compound  space group  case  method  remark  result
VPt8Ga2  C2/m  -  DFT (r2SCAN)  -  average V Bader charge 1.44 e; average Pt Bader charge -0.42 e; average Ga Bader charge 0.94 e
Pt2ZnAl  P4/mmm  -  DFT (r2SCAN)  -  spectral width of the indefinite-permittivity range 0.00 eV; interband ε2 averaged over 800–2500 nm 14
Mn2CrSe3S  Cm  -  DFT (r2SCAN)  -  pressure dependence ∂νi/∂P of the highest-frequency vibration 3.0 cm-1/GPa; mode Grüneisen parameter γ(ω_max) 0.56; minimum phonon Gruneisen parameter with a low-frequency cutoff of 50 cm-1 0.3; B 57 GPa
ordered In0.5Ga1.5O3  P-1  -  r2SCAN shifted to the HSE06 gap  -  photon energy hν at the 1 per micron onset of direct absorption 3.86 eV; calculated optical absorption onset relative to Eg 0.09 eV; photon energy hν at the 10 per micron onset of direct absorption 4.99 eV; direct optical absorption coefficient α at λ = 589 nm 0.00 per μm; limiting efficiency of a 0.5-micrometre-thick solar cell based on the direct absorption spectrum 0.2 %
rock-salt PbSe  Fm-3m  point defect Co(Pb), in the growth that favours it most  r2SCAN+rVV10 with HSE06 band edges  -  defect formation energy of the 0 charge state for EF at the valence band edge 0.81 eV; defect formation energy of the -1 charge state for EF at the valence band edge 1.68 eV
V2Ni3Ru3  Pmmm  -  DFT (r2SCAN)  -  G 132 GPa; Young's modulus of elasticity 341 GPa; Poisson's ratio σ 0.29; density 9.91 g/cc; bulk modulus under hydrostatic loading 268 GPa; A^U 0.93
Ba4Bi2S(100) surface  C2/m  12.3 Å film  DFT (PBEsol)  -  surface electron affinity 2.09 eV
RbK2NaBr4  Cmcm  -  r2SCAN+rVV10 shifted to the HSE06 gap  -  photon energy hν at the 1 per micron onset of direct absorption 5.30 eV; calculated optical absorption onset relative to Eg 0.07 eV; photon energy hν at the 10 per micron onset of direct absorption 6.29 eV; direct optical absorption coefficient α at λ = 589 nm 0.00 per μm; limiting efficiency of a 0.5-micrometre-thick solar cell based on the direct absorption spectrum 0.0 %
interface between amorphous Sc0.9Zn0.1O1.45 and gallium nitride  -  -  r2SCAN with hybrid band edges  a learned potential made the glass  valence band offset (hole barrier) 0.863 eV
SrLa2SnC  P4/mmm  -  DFT (r2SCAN)  -  interband ε2 averaged over 800–2500 nm 16
P63mc CdSe(11-20) on P-31m CaSb2O6(10-12)  -  -  r2SCAN+rVV10  -  ideal work of separation (W_sep) 0.83 J/m^2; shortest distance across the interface 2.24 angstrom; interfacial dipole 0.15 eV
BaCuCrTe3  Cmcm  -  r2SCAN+rVV10  -  plasma frequency 1.45 eV; Fermi velocity vF (rms) 3.49 ×10⁵ m/s; figure of merit ρ0λ 87.2 ×10⁻¹⁶ Ω m²; smallest principal plasma frequency 0.70 eV; maximum plasma frequency 2.01 eV; resistivity–mean free path product along the best axis 51.1 ×10⁻¹⁶ Ω m²
Ni2SnAs  Pmmn  -  DFT (r2SCAN)  -  G 52.3 GPa; Young's modulus of elasticity 139 GPa; Poisson's ratio σ 0.33; density 8.38 g/cc; bulk modulus under hydrostatic loading 138 GPa; A^U 0.73
TiNiH3  Cmcm  -  DFT (r2SCAN)  -  R at λ = 450 nm 40 %; R at λ = 550 nm 49 %; R at λ = 633 nm 50 %; R at λ = 650 nm 49 %
B13C2  R-3m  -  DFT (r2SCAN)  -  plasma frequency along the a axis 2.7 eV; Drude plasma energy ħω_p in the c direction 4.1 eV
Pa-3 magnesium ditelluride (110)/Cmc2_1 barium zinc fluoride (010) interface  -  -  r2SCAN+rVV10  -  ideal work of separation (W_sep) 0.416 J/m^2; shortest distance across the interface 2.00 angstrom; interfacial dipole 1.36 eV
BaY2O4  Pnma  interstitial Ba (Ba(i)) diffusion, ion charge: 2, path: the easiest  r2SCAN on a learned potential's paths  -  E_mig 1.11 eV
Hg3GeTe2F6  P-3m1  -  r2SCAN+rVV10  -  energy above the ground-state hull 47 meV per atom; cohesive energy 3.05 eV atom⁻¹; density 7.32 g/cc; E_form (SOC) -1.667 eV atom⁻¹
YCo4Zn8  I4/mmm  -  DFT (r2SCAN)  -  average Bader volume of Y 15.0 Å^3; average Bader volume of Co 13.4 Å^3; average Bader volume of Zn 14.2 Å^3
ordered Ba1.5Ca0.5Pt  C2/m  -  r2SCAN+rVV10  -  elastic stiffness C44 7.7 GPa; elastic stiffness C55 7.3 GPa; elastic stiffness C66 9.8 GPa; elastic stiffness C15 3.6 GPa; elastic stiffness C25 2.2 GPa; elastic stiffness C35 7.0 GPa
GeSi8C9  I-4m2  temperature: 300  Boltzmann equation in the hybrid HSE06  -  average lattice thermal conductivity at 300 K from the Boltzmann transport equation (HSE06) 210.87 W/m·K; smallest principal value of the HSE06 BTE lattice thermal conductivity tensor at 300 K 198.20 W/m·K; max/min LTC anisotropy at 300 K (DFT-HSE06 + BTE) 1.19; mean relative phonon linewidth at 300 K (BTE, HSE06) 0.14 %
VIr3Al2  P4/mmm  -  DFT (r2SCAN)  -  unit-cell edge length a 2.869 angstrom; lattice parameter c 9.858 angstrom; density 13.95 g/cc; nearest-neighbor distance averaged over all atoms 2.593 angstrom; avg. distance from V to its 12 NNs 2.743 angstrom
MgZr3  I4/mmm  +1.5% biaxial strain in the (001) plane  PET-MAD-S 1.6 (machine-learned potential)  -  wavenumber of the lowest-lying optical phonon at the Brillouin zone centre (negative if imaginary) 95.92 cm⁻¹
pyroxene SrCoGe2O6  -  -  r2SCAN+U  -  density 5.11 g/cc
Cmcm SrSn (010)/Fm-3m indium monotelluride (111) interface  -  -  r2SCAN+rVV10  -  ideal work of separation (W_sep) 1.04 J/m^2; shortest distance across the interface 3.18 angstrom; work function difference (SrSn minus InTe) -3.02 eV
Cs2MgPb  Cmcm  -  DFT (r2SCAN)  -  unit-cell edge length a 12.27 angstrom; b lattice parameter 9.153 angstrom; lattice parameter c 6.982 angstrom; density 4.214 g/cc; nearest-neighbor distance averaged over all atoms 3.476 angstrom
MgNi2Ga  P4/mmm  -  SevenNet-l3i5 (machine-learned potential)  -  K0 139 GPa
1T-Li2NiO2  -  start: r²SCAN  spin-polarised G0W0@r2SCAN (with r2SCAN+U's spin-orbit coupling added)  -  r2SCAN+G0W0 band gap with SOC 5.29 eV; conduction band edge spin splitting (r2SCAN+G0W0 with SOC) 0.00 eV
B-Ta2O5  -  point defect Li(i)  r2SCAN with HSE06 band edges  -  (0/+) thermodynamic transition level above the valence band edge 4.66 eV; (0/+) thermodynamic transition level below the conduction band edge 0.03 eV
Ag3P11  Cm  at 600 K  DFT (r2SCAN)  -  third-order anharmonic force in classically sampled thermal configurations as a percent of the harmonic force 25; four-phonon scattering as a percentage of all scattering of heat-carrying phonons 14; percentage contribution of tunneling to thermal conductivity 18
HfCu8In3  R3m  -  DFT (r2SCAN)  -  plasma frequency 3.57 eV; Fermi velocity vF (rms) 5.34 ×10⁵ m/s; figure of merit ρ0λ 24.6 ×10⁻¹⁶ Ω m²; smallest principal plasma frequency 3.56 eV; maximum plasma frequency 3.58 eV; resistivity–mean free path product along the best axis 24.3 ×10⁻¹⁶ Ω m²
TiWS2Te2  P3m1  -  r2SCAN+D3(BJ)-ATM  -  formation energy from the elements -0.76 eV atom⁻¹